Compound	Space group	Functional	Theoretical bandgap energy [eV]
Au<sub>5</sub>BiS<sub>4</sub>	P-1	r2SCAN	0.21